formula, symmetry, system, method, remark, net spin moment [μB/atom]
FeH3Na, P63/mmc, up-up-down-down spin configuration, AM05, -, 0.00
BiIn2O6Zn, R3, -, DFT-r2SCAN, -, 0.00
Co3Ni4W, I4/mmm, -, DFT-r2SCAN, -, 0.82
HfMn2Ni9, P4/mmm, +1.5% uniaxial strain along [100], DFT-HSE06, -, 1.04
Br6MoPb, C2/m, -, r2SCAN+U+rVV10, -, 0.00
Ca4O19Ru6, I23, -, DFT-r2SCAN, -, 0.00
Na2InMoF8, Cmmm, -, r2SCAN+U, -, 0.25
ZnRhF6, R-3, -, DFT-r2SCAN, the magnetic order is undecided, 0.12